rhombohedral YGaO3 (space group R-3), temperature: 300, mass of: Ga, mass: 50.9 by Boltzmann equation in PET-MAD, on a structure that the potential relaxed and DFT didn't, with Ga's mass set to 50.9 → average lattice thermal conductivity at 300 K from the Boltzmann transport equation (machine-learned potential, mass of one element changed) 5.75 W/m-K, phonon thermal conductivity κph in the best heat-conducting direction at 300 K with the mass of one atomic species altered (Boltzmann transport, machine learning interatomic potential) 5.82 W/m-K, lattice thermal conductivity along the least conductive direction at 300 K (BTE, machine-learned potential, atomic mass of one element changed) 5.62 W/m-K, κL,max/κL,min at 300 K with the mass of one element altered (MLIP, BTE) 1.04, average isotopically pure lattice thermal conductivity at 300 K (BTE, machine-learning potential, atomic mass of one element changed) 5.76 W/m-K, average phonon linewidth-to-frequency ratio at 300 K from the Boltzmann transport equation using a machine-learned potential with the mass of one element altered 3.20 %
cubic LiYSn (space group F-43m), temperature: 300, mass of: Li, mass: 60.0 by Boltzmann equation in PET-MAD, on a structure that the potential relaxed and DFT didn't, with Li's mass set to 60 → average lattice thermal conductivity at 300 K from the Boltzmann transport equation (machine-learned potential, mass of one element changed) 3.62 W/m-K, phonon thermal conductivity κph in the best heat-conducting direction at 300 K with the mass of one atomic species altered (Boltzmann transport, machine learning interatomic potential) 3.62 W/m-K, lattice thermal conductivity along the least conductive direction at 300 K (BTE, machine-learned potential, atomic mass of one element changed) 3.62 W/m-K, κL,max/κL,min at 300 K with the mass of one element altered (MLIP, BTE) 1.00, average isotopically pure lattice thermal conductivity at 300 K (BTE, machine-learning potential, atomic mass of one element changed) 3.78 W/m-K, average phonon linewidth-to-frequency ratio at 300 K from the Boltzmann transport equation using a machine-learned potential with the mass of one element altered 1.60 %